Simulation summary

Within r2SCAN, Ca2IrAuC (P4/mmm) is found to have a volume-specific absorption cross-section σ_abs/V of a small sphere in H₂O (400–700 nm) of 26 μm²/μm³ and a volume-specific absorption cross-section σ_abs/V of a small sphere in H₂O (700–1350 nm) of 5.4 μm²/μm³.
Rb4LaCe3S8 (R-3m) was studied in r2SCAN+rVV10, where its per-atom electron population of the occupied Ce(4f) states equals 1.2, its centroid of the occupied Ce 4f PDOS (E_VBM = 0) equals -0.31 eV, its per-atom electron population of the occupied S(3p) states equals 4.9 and its centroid of the occupied S 3p PDOS (E_VBM = 0) equals -2.98 eV.